Calculated properties

With DFT-r2SCAN, we obtain for DyOs2SiC [Cmcm] a unit-cell volume (Z = 4) of 302.0 Å³ and a volume per atom of 15.10 Å³.